* DyZn12 (space group I4/mmm): r2SCAN interband ε2 (3 eV) 19, interband ε2 (5 eV) 4.7
* ordered Zn$_{1.5}$Cd$_{0.5}$BiPN$_{4}$ (space group P1, no. 1): vdW-DF-cx (remark: doubtful: it includes the strain energy of another functional's geometry) formation energy -0.25 eV per atom
* Fe$_{2}$ScZr$_{6}$ (space group C2/m, no. 12): r2SCAN resistivity times mean free path along worst axis 43.0 ×10⁻¹⁶ Ω m²
* BiGaGe$_{2}$Te$_{5}$ (space group Cm, no. 8): HSE06 mean electron effective mass 0.21 electron masses